Simulation summary

1. orthorhombic FeEuOSe (Cmc2<sub>1</sub>): r²SCAN E<sub>hull</sub> 58 meV/atom, cohesive energy E<sub>c</sub> 4.88 eV atom⁻¹, mass density 6.27 g/cc
2. monoclinic IrLa<sub>2</sub>CaO<sub>6</sub> (P2<sub>1</sub>/c): r²SCAN E<sub>hull</sub> 15 meV/atom, cohesive energy E<sub>c</sub> 6.21 eV atom⁻¹, mass density 7.32 g/cc, formation energy with SOC -2.812 eV atom⁻¹, E<sub>coh</sub> (SOC) 6.13 eV atom⁻¹
3. monoclinic RhPbNa<sub>2</sub>F<sub>8</sub> (P2/m): r²SCAN E<sub>hull</sub> 39 meV/atom, cohesive energy E<sub>c</sub> 3.84 eV atom⁻¹, mass density 4.72 g/cc, formation energy with SOC -2.359 eV atom⁻¹
4. tetragonal Ba<sub>8</sub>As<sub>4</sub>OF<sub>2</sub> (I4/mmm): r2SCAN+rVV10 E<sub>hull</sub> 30 meV/atom, cohesive energy E<sub>c</sub> 4.42 eV atom⁻¹, mass density 5.20 g/cc
5. Rb2EuP4O12 (I-4): r²SCAN E<sub>hull</sub> 5 meV/atom, cohesive energy E<sub>c</sub> 5.28 eV atom⁻¹, mass density 3.58 g/cc
6. monoclinic V<sub>4</sub>Ag<sub>3</sub>S<sub>8</sub> (Cm): r²SCAN E<sub>hull</sub> 7 meV/atom, cohesive energy E<sub>c</sub> 4.26 eV atom⁻¹, mass density 4.65 g/cc
7. rhombohedral Sc<sub>7</sub>BBr<sub>12</sub> (R-3): r2SCAN+rVV10 E<sub>hull</sub> 0.0 meV/atom, cohesive energy E<sub>c</sub> 4.42 eV atom⁻¹, mass density 4.25 g/cc
8. Ba2ZnAsN (P21/m): r2SCAN+rVV10 E<sub>hull</sub> 0.0 meV/atom, cohesive energy E<sub>c</sub> 3.77 eV atom⁻¹, mass density 5.54 g/cc
9. tetragonal FeLiBr<sub>4</sub> (I-4): r2SCAN+U+rVV10 E<sub>hull</sub> 32 meV/atom, mass density 3.58 g/cc
10. orthorhombic CsReBrCl3 (Ama2): r2SCAN+rVV10 E<sub>hull</sub> 57 meV/atom, cohesive energy E<sub>c</sub> 3.69 eV atom⁻¹, mass density 4.70 g/cc, formation energy with SOC -1.318 eV atom⁻¹
11. CsC2N5 (C2/c): r²SCAN E<sub>hull</sub> 246 meV/atom, cohesive energy E<sub>c</sub> 4.93 eV atom⁻¹, mass density 2.72 g/cc
12. orthorhombic Rb<sub>2</sub>Fe<sub>2</sub>O<sub>9</sub>As<sub>2</sub> (Pnma): r2SCAN+U E<sub>hull</sub> 0.0 meV/atom, mass density 4.12 g/cc
13. monoclinic CoFeP<sub>2</sub>O<sub>8</sub> (P2<sub>1</sub>/m): r2SCAN+U E<sub>hull</sub> 31 meV/atom, mass density 3.72 g/cc
14. tetragonal CoFeYGe<sub>2</sub> (I-4m2): r²SCAN E<sub>hull</sub> 45 meV/atom, cohesive energy E<sub>c</sub> 4.73 eV atom⁻¹, mass density 7.06 g/cc
15. tetragonal Sr<sub>2</sub>Cs<sub>2</sub>AsP (P4mm): r2SCAN+rVV10 E<sub>hull</sub> 1 meV/atom, cohesive energy E<sub>c</sub> 2.98 eV atom⁻¹, mass density 3.85 g/cc
16. Sr4N2Se (Cmcm): r²SCAN E<sub>hull</sub> 29 meV/atom, cohesive energy E<sub>c</sub> 3.89 eV atom⁻¹, mass density 4.50 g/cc